First-principles data

At the PBEsol level, the (11-20) surface of In2AlP2As (space group P3m1) (8.2 Å film) shows a calculated lowest direct bandgap of 1.437 eV.
At the r²SCAN level, TiCoBi (space group F-43m) shows an electron effective mass of 1.95 m_0.